Calculated properties

When a (110)-oriented film of In3 Pd1 Sc4 (~9 Å thick, indexed on the ordered crystal's axes, outermost In replaced by Ga) is calculated with HSE12s, the work function is 3.60 eV.
When the (130) surface of Ba4Y2Cu5FeO14 [Cmmm] (ending in O over O and O) is calculated with DFT-r2SCAN, the work function is 4.25 eV.
When the (0001) facet of η-MgZn2 (half a plane of Zn termination above Mg) is calculated with DFT-r2SCAN, the work function is 4.27 eV.
We ran DFT-PBEsol on the (061) facet of B1 Ta1 W2 [Cmcm, no. 63] and found that its work function is 5.04 eV.
When a nanosheet of Bi1 Cu1 Zn1 [Cmcm, no. 63] (1-layer-thick film) is calculated with DFT (LDA) (remark: doubtful), the work function is 4.14 eV.
We ran DFT-r2SCAN on the (111) facet of AuCu3-type YPt3 (YPt3 termination above YPt3) and found that its work function is 4.34 eV.
When the (021) facet of B2 Co1 Ho1 Ni2 [Cmmm, no. 65] (spin polarization neglected) is calculated with DFT (LDA), the work function is 4.38 eV.
When the (001) facet of Ba1 Pt2 Sb2 [C2/m, no. 12] (Ba termination above Pt) is calculated with DFT-r2SCAN, the work function is 2.19 eV.
We ran DFT-PBEsol on the (100) facet of Ca4 N1 Pd2 [I4/mmm, no. 139] (thickness t = 11.7 Å) and found that its work function is 2.80 eV.
When the (10-10) facet of Al1 Be4 Pt1 [P63mc, no. 186] is calculated with DFT-r2SCAN, the work function is 4.67 eV.
When the (211) facet of Si2 Ti1 Zr2 [P4/mbm, no. 127] is calculated with DFT-r2SCAN, the work function is 3.84 eV.
When the (01-12) facet of Fe1 Nb2 [P-3m1, no. 164] is calculated with DFT-r2SCAN, the work function is 4.39 eV.
In the lab, Sb (R-3m) shows a work function of 4.56 eV (mean of literature values, surface cleanliness less certain). When the (110) facet of simple cubic antimony (Sb termination above Sb) is calculated with r²SCAN+rVV10, the work function is 4.47 eV.
When the (10-12) facet of In1 Lu2 [P63/mmc, no. 194] is calculated with DFT-r2SCAN, the work function is 3.63 eV.
When the (211) facet of Ni2 Sn2 Th1 [P4/nmm, no. 129] (spin polarization neglected) is calculated with DFT-r2SCAN, the work function is 3.99 eV.
When the (21-30) surface of ZrZnIn [P63/mmc] is calculated with DFT-r2SCAN, the work function is 4.40 eV.
When the (332) facet of Si1 Ti2 [I4/mcm, no. 140] is calculated with DFT-PBEsol, the work function is 4.18 eV.
When the (100) facet of Al8 Nb3 [C2/m, no. 12] (thickness t = 4.6 Å) is calculated with DFT-r2SCAN, the work function is 4.01 eV.
We ran DFT-r2SCAN on the (01-12) surface of MgZr4C3 [R-3m] (ending in Zr over C, Zr and MgC) and found that its work function is 3.08 eV.
When the (112) facet of D022 TaPd3 [I4/mmm, no. 139] is calculated with DFT-r2SCAN, the work function is 4.89 eV.
We ran BLYP on the (010) surface of Sr2AgGa [Amm2] (9.1 Å film) and found that its work function is 1.49 eV.
When the (100) facet of Al1 Au2 Ba1 [Pnma, no. 62] (Au termination above Au and Ba) is calculated with DFT-r2SCAN, the work function is 3.31 eV.
We ran DFT-r2SCAN on the (11-20) surface of TiMo3Ga2C2 [P3m1] (6.1 Å film) and found that its work function is 3.80 eV.
We ran DFT-r2SCAN on the (10-10) facet of Mo1 Ni1 P1 [P-62m, no. 189] (spin polarization neglected) and found that its work function is 4.20 eV.